## Sr3RhAu [P21/c]
r²SCAN results
DOS at EF with SOC: 0.42 per eV per atom

## hexagonal CaIr intermetallic [P6₃/mmc]
r²SCAN results
DOS at EF with SOC: 0.27 per eV per atom
E_coh with spin-orbit coupling: 4.65 eV atom⁻¹

## orthorhombic Fe₂Pd₃Pt₃ intermetallic [Pmmm]
r²SCAN results
DOS at EF with SOC: 0.67 per eV per atom

## tetragonal NbFe₄Pt₅ intermetallic [P4/mmm]
r²SCAN results
DOS at EF with SOC: 0.62 per eV per atom
E_coh with spin-orbit coupling: 5.45 eV atom⁻¹

## tetragonal Sc₅GeBi₄ [I4/m]
r²SCAN+rVV10 results
DOS at EF with SOC: 0.23 per eV per atom

## cubic HfNi₄Sn intermetallic [F4̄3m]
r²SCAN results
DOS at EF with SOC: 0.66 per eV per atom

## tetragonal Hf₂MoIr intermetallic [P4/mmm]
r²SCAN results
DOS at EF with SOC: 0.72 per eV per atom

## tetragonal iron platinum phosphide (FePtP) [P4/nmm]
r²SCAN results
DOS at EF with SOC: 0.41 per eV per atom
E_coh with spin-orbit coupling: 4.64 eV atom⁻¹